crystal & symmetry & theory & result & measured \\
\hline
Na$_{2}$Cu$_{3}$(SeO$_{3}$)$_{4}$·4H$_{2}$O & P2$_{1}$/c & r2SCAN+U & energy above hull 0.0 meV/atom; density 3.69 g/cm³ & - \\
C15H15NO3 & P21 & r2SCAN+rVV10 & energy above hull 204 meV/atom; cohesive energy 5.00 eV/atom; density 1.41 g/cm³ & - \\
Mn2CrTi3(PO4)6 & R3 & r2SCAN+U & energy above hull 0.0 meV/atom; density 3.27 g/cm³ & - \\
Tl5US5 & C2/m & r2SCAN+rVV10 & energy above hull 52 meV/atom; cohesive energy 3.79 eV/atom; density 7.50 g/cm³; formation energy with spin-orbit coupling -0.721 eV/atom & - \\
Bi1 Cl8 Co2 Tl1 & R$\bar{3}$ & r2SCAN+U+rVV10 & energy above hull 73 meV/atom; density 4.29 g/cm³; formation energy with spin-orbit coupling -0.997 eV/atom & - \\
K3PuSi2O7 & Cmcm & r²SCAN & energy above hull 0.0 meV/atom; cohesive energy 5.52 eV/atom; density 4.16 g/cm³; formation energy with spin-orbit coupling -2.816 eV/atom & - \\
Bi4 Mn1 S7 & C2/m & r2SCAN+rVV10 & energy above hull 5 meV/atom; cohesive energy 3.49 eV/atom; density 6.38 g/cm³; formation energy with spin-orbit coupling -0.451 eV/atom & - \\
Be1 Li2 O4 Pb1 & I$\bar{4}$ & r²SCAN & energy above hull 58 meV/atom; cohesive energy 4.52 eV/atom; density 5.71 g/cm³; formation energy with spin-orbit coupling -1.851 eV/atom & - \\
Cd1 O6 Pb2 Te1 & C2/c & r²SCAN & energy above hull 5 meV/atom; cohesive energy 3.88 eV/atom; density 8.83 g/cm³; formation energy with spin-orbit coupling -1.202 eV/atom & Cd1 O6 Pb2 Te1 (monoclinic): density = 8.932 g/cm³ (calculated from X-ray cell) \\
RbInTiF6 & Cm & r2SCAN+U & energy above hull 23 meV/atom; density 4.03 g/cm³ & - \\
Rb3MnSc2Se6 & C2/m & r2SCAN+rVV10 & energy above hull 53 meV/atom; cohesive energy 4.11 eV/atom; density 4.55 g/cm³ & - \\
Cr1 F1 O4 Y1 & C2/m & r²SCAN & energy above hull 4 meV/atom; cohesive energy 5.70 eV/atom; density 3.56 g/cm³ & - \\
Mg4Te3S & Pmn21 & r2SCAN+rVV10 & energy above hull 28 meV/atom; cohesive energy 3.40 eV/atom; density 3.51 g/cm³; formation energy with spin-orbit coupling -1.161 eV/atom & - \\
C2 Ce2 N4 O1 & C2/c & r²SCAN & energy above hull 7 meV/atom; cohesive energy 6.44 eV/atom; density 5.15 g/cm³ & - \\
Mn1 O6 Pa1 Re1 & P$\bar{3}$1c & r2SCAN+U & energy above hull 159 meV/atom; density 8.19 g/cm³; formation energy with spin-orbit coupling -2.565 eV/atom & - \\
BaMg30NiO32 & P4/mmm & r2SCAN+U & energy above hull 83 meV/atom; density 3.83 g/cm³ & - \\
Cu2 O24 P6 Sb1 Ti3 & R3 & r2SCAN+U & energy above hull 59 meV/atom; density 3.54 g/cm³; formation energy with spin-orbit coupling -2.424 eV/atom & - \\
hexahydroborite (Ca[B(OH)$_{4}$]$_{2}$·2H$_{2}$O) & - & r2SCAN+rVV10 & energy above hull 3 meV/atom; cohesive energy 4.47 eV/atom; density 2.00 g/cm³ & density = 1.88 g/cm³ (hexahydroborite, calculated from X-ray cell) \\
C$_{15}$H$_{15}$N$_{3}$OS & P$\bar{1}$ & r2SCAN+rVV10 & energy above hull 207 meV/atom; cohesive energy 4.95 eV/atom; density 1.44 g/cm³ & - \\
As2 In2 O1 Rb2 & C2/m & r2SCAN+rVV10 & energy above hull 0.0 meV/atom; cohesive energy 3.20 eV/atom; density 4.98 g/cm³ & - \\
Bi1 Nb1 Ni1 O5 & P$\bar{1}$ & r2SCAN+U & energy above hull 75 meV/atom; density 6.36 g/cm³; formation energy with spin-orbit coupling -1.981 eV/atom & - \\
Ag2 Cd1 S1 Se3 Sn1 & Cm & r2SCAN+rVV10 & energy above hull 18 meV/atom; cohesive energy 3.18 eV/atom; density 5.58 g/cm³; formation energy with spin-orbit coupling -0.390 eV/atom & - \\
SrThI6 & C2/c & r2SCAN+rVV10 & energy above hull 21 meV/atom; cohesive energy 3.71 eV/atom; density 4.75 g/cm³; formation energy with spin-orbit coupling -1.569 eV/atom & - \\
O2 Si1 & P2/c & r²SCAN & energy above hull 28 meV/atom; cohesive energy 6.44 eV/atom; density 1.76 g/cm³ & O2 Si1 (amorphous, fused quartz glass): density = 2.2 g/cm³ (293 K); O2 Si1 (α-quartz, P3121): cohesive energy = 6.3861 eV per atom (0 K) \\
Ba2TaVS6 & C2/m & r²SCAN & energy above hull 25 meV/atom; cohesive energy 5.16 eV/atom; density 5.02 g/cm³; formation energy with spin-orbit coupling -1.717 eV/atom & - \\
PbZrO3 & Imma & r²SCAN & energy above hull 47 meV/atom; cohesive energy 6.10 eV/atom; density 8.13 g/cm³; formation energy with spin-orbit coupling -2.631 eV/atom & PbZrO3 (Pbam): density = 8.3 g/cm³ \\
Cs4 Ge1 P4 S12 & C2/c & r2SCAN+rVV10 & energy above hull 0.0 meV/atom; cohesive energy 3.62 eV/atom; density 3.01 g/cm³ & Cs4 Ge1 P4 S12 (monoclinic): density = 2.969 g/cm³ (calculated from X-ray cell) \\
Ge1 O3 Rb2 & P2$_{1}$/c & r²SCAN & energy above hull 0.0 meV/atom; cohesive energy 4.21 eV/atom; density 4.03 g/cm³ & - \\
C$_{19}$H$_{16}$BrP & P2$_{1}$ & r2SCAN+rVV10 & energy above hull 184 meV/atom; cohesive energy 5.10 eV/atom; density 1.61 g/cm³ & - \\
Ba3B2S6 & C2/m & r2SCAN+rVV10 & energy above hull 64 meV/atom; cohesive energy 5.05 eV/atom; density 3.61 g/cm³ & - \\
Mg3SeS2 & Cc & r²SCAN & energy above hull 27 meV/atom; cohesive energy 3.84 eV/atom; density 2.51 g/cm³ & - \\
Ce3O3S2 & Pnma & r²SCAN & energy above hull 0.0 meV/atom; cohesive energy 6.56 eV/atom; density 5.99 g/cm³ & - \\